DFT results

Within r2SCAN+U, Na4Sc3CrO8 [R-3m, rhombohedral] is found to have a conventional cell volume (hexagonal axes, Z = 3) of 541.0 Å³.
Within r2SCAN, BaSrGe2 [Pmmn, orthorhombic] is found to have a conventional cell volume of 246.6 Å³ and a number of formula units Z of 2.